- AgPdF5 (space group Immm): r2SCAN meta-GGA states at the Fermi level per eV per atom of its element (Ag 4d) 0.74, states at the Fermi level per eV per atom of its element (Pd 4d) 0.43, states at the Fermi level per eV per atom of its element (F 2p) 0.096